{"compound": "Fm-3m NbC(100) on I41/amd ThSiO4(110)", "method": "r²SCAN+rVV10 with HSE06 band edges", "remark": "this method failed a lab check: a barrier's change between two metals on one substrate", "electron Schottky barrier [eV]": 2.09, "hole Schottky barrier [eV]": 4.71}
{"compound": "Ni3Ge on 6H-SiC(0001)", "method": "r²SCAN with HSE06 band edges", "remark": "this method failed its lab check", "electron Schottky barrier [eV]": 1.03, "hole Schottky barrier [eV]": 1.88}
{"compound": "niobium nitride (100) (Fm3̄m)/silver aluminum selenide (101) (I4̄2d)", "method": "r²SCAN+rVV10 with HSE06 band edges", "remark": "this method failed a lab check: a barrier's change between two metals on one substrate", "electron Schottky barrier [eV]": 0.54, "hole Schottky barrier [eV]": 1.77}
{"compound": "type-A CoSi₂ contact on Si(111), CoSi₂(111)∥Si(111), with Al dopant atoms on interfacial Si sites", "system": "2D concentration of 1.95×10¹⁴ atoms per cm²", "method": "HSE06", "remark": "an idealized interface; the same calculation in r2SCAN failed its lab check", "electron Schottky barrier height [eV]": 0.32, "hole Schottky barrier height [eV]": 0.84}
{"compound": "germanium channel with an amorphous La₀.₆Al₀.₄O₁.₅ dielectric", "method": "r²SCAN with hybrid band edges", "remark": "a learned potential made the glass; this method failed its lab check", "conduction band offset (CBO, the insulator relative to the semiconductor) [eV]": 3.033, "valence band offset (VBO, hole barrier) [eV]": 2.317}
{"compound": "R-3c Ti2O3(01-12) on P63mc AlN(11-20)", "method": "r²SCAN+rVV10 with HSE06 band edges", "remark": "this method failed a lab check: a barrier's change between two metals on one substrate", "electron Schottky barrier [eV]": 2.13, "hole Schottky barrier [eV]": 3.52}
{"compound": "yttrium sesquicarbide (100) (I4̄3d)/barium oxide (100) (Fm3̄m)", "method": "r²SCAN+rVV10 with HSE06 band edges", "remark": "this method failed a lab check: a barrier's change between two metals on one substrate", "electron Schottky barrier [eV]": 0.0488, "hole Schottky barrier [eV]": 3.18}
{"compound": "junction between (010)-oriented NiSi and (001)-oriented Si", "method": "HSE06", "remark": "an idealized interface; the same calculation in r2SCAN failed its lab check", "electron Schottky barrier height [eV]": 0.69, "hole Schottky barrier height [eV]": 0.46}
{"compound": "yttrium disilicide (001) (I4₁/amd)/zinc selenide (100) (F4̄3m)", "method": "r²SCAN+rVV10 with HSE06 band edges", "remark": "this method failed a lab check: a barrier's change between two metals on one substrate", "electron Schottky barrier [eV]": 1.06, "hole Schottky barrier [eV]": 1.28}
{"compound": "film of indium (101) on lanthanum gallate (100)", "method": "r²SCAN+rVV10 with HSE06 band edges", "electron Schottky barrier [eV]": 1.83}
{"compound": "nickel germanide (101) (Pnma)/calcium fluoride (111) (Fm3̄m)", "method": "r²SCAN+rVV10 with HSE06 band edges", "remark": "this method failed a lab check: a barrier's change between two metals on one substrate", "electron Schottky barrier [eV]": 4.02, "hole Schottky barrier [eV]": 5.47}
{"compound": "P21/m Ir4Si5(100) on P4/ncc Sr3SiO5(101)", "method": "r²SCAN+rVV10 with HSE06 band edges", "remark": "this method failed a lab check: a barrier's change between two metals on one substrate", "electron Schottky barrier [eV]": 2.22, "hole Schottky barrier [eV]": 3.39}
{"compound": "ZrNi₃ (101̄0) (P6₃/mmc)/Bi₂TeO₆ (110) (Cmce)", "method": "r²SCAN+rVV10 with HSE06 band edges", "remark": "this method failed a lab check: a barrier's change between two metals on one substrate", "electron Schottky barrier [eV]": 0.03, "hole Schottky barrier [eV]": 2.94}
{"compound": "platinum (111) (Fm3̄m)/indium fluoride (011̄2) (R3̄c), lattice match 2", "method": "r²SCAN+rVV10 with HSE06 band edges", "remark": "this method failed a lab check: a barrier's change between two metals on one substrate", "electron Schottky barrier [eV]": 1.82, "hole Schottky barrier [eV]": 4.62}
{"compound": "interface between Pt₃Pb and InGaAs₂ (001)", "method": "r²SCAN with HSE06 band edges", "remark": "this method failed its lab check", "electron Schottky barrier [eV]": 0.08, "hole Schottky barrier [eV]": 0.44}
{"compound": "I4/mmm HfH2(101) on P63mc AlN(11-20)", "method": "r²SCAN+rVV10 with HSE06 band edges", "remark": "this method failed a lab check: a barrier's change between two metals on one substrate", "electron Schottky barrier [eV]": 2.55, "hole Schottky barrier [eV]": 3.09}